Calculated properties

PBEsol with the coupling to phonons predicts that NbS (niobium(II) sulfide) [P-6m2, No. 187] has a γ of 4.62 mJ/(mol K²).
PBEsol with the coupling to phonons predicts that Pt2ZnGe3 [P-4m2, No. 115] has a γ of 5.90 mJ/(mol K²).